Calculated properties

formula; symmetry; system; theory; result
Ta2WNb2; I4mm; -; DFT-PBEsol; "lowest optical phonon frequency at Γ (imaginary shown as negative) 67.29 1/cm; 300 K lattice-scattering resistivity in the basal plane 11.73 μΩ cm; phonon resistivity ρph parallel to c at T = 300 K 14.99 μΩ cm; electron-phonon coupling strength λ 0.750; electron mean free path at 300 K 4.611 nm"
Nb5Ta2; I4/mmm, #139; +2% (001) biaxial strain; DFT-r2SCAN; "density of states within about 0.2 eV of the Fermi energy 1.421 states/eV per atom; total energy per atom referenced to zero strain 11.11 meV per atom; average in-plane stress (tensile positive) 4.719 GPa"
In5Pt2Y; Immm, #71; -; DFT-r2SCAN; DOS at EF with SOC 0.36 per eV per atom
P-3m1 Cs2PtC2(10-10) on F-43m InP(110); -; -; r2SCAN+rVV10; "work of interfacial separation 0.306 J/m^2; minimum interfacial distance 3.57 angstrom; interfacial dipole -2.04 eV"
C7H7LaN2O8; P-1, #2; (01-1)-oriented surface, outermost layer O, subsurface H (out of HN), CH, O (out of HO), half a layer of C, CO, H (out of HO), N (out of HN), N and C, from the bulk band edges; DFT-HSE06; E_vac − E_VBM 8.60 eV
CrPbKCl6; P312, #149; -; r2SCAN+U+rVV10; size of the spin moment per chromium atom with spin-orbit interaction included 2.74 μB
Mo2AgLaO8; I-4, #82; -; DFT-r2SCAN; "hole Fröhlich coupling constant 8.45; mean LO phonon frequency ωLO 48 meV"
Ca2Pt2Zn; C2/c; -; DFT-r2SCAN; "perceptual lightness L* 74; a* value 2; b* coordinate in CIELAB colour space 3; colour coordinate C* (CIELAB) 3"
Zn3RhCa2; R-3m, #166; -; DFT-r2SCAN; "avg. Bader charge (Ca) 1.30 e; avg. Bader charge (Rh) -1.24 e; avg. Bader charge (Zn) -0.45 e"
TaV2Ga2; P4/mbm; -; DFT-r2SCAN; "Ga 4p PDOS per atom integrated over occupied states 2.5; occupied Ga 4p band center relative to the Fermi level -3.22 eV"
PtZr3; Cmcm, #63; -; DFT-r2SCAN; "ε2^inter(3 eV) 16; ε2^inter(5 eV) 10"
Y6SeS5; C2/m, #12; -; DFT-r2SCAN; elastic stiffness C46 35.3 GPa